formula & symmetry & method & hull distance [meV/atom] & atomization energy per atom [eV per atom] & density of states at the Fermi energy [per eV per atom] & γ_band [mJ/(mol K²)] & density [g/cc] \\
\hline
TiFeP & P-62m & DFT (r2SCAN) & 0.0 & 5.25 & 0.42 & 3.00 & 5.97 \\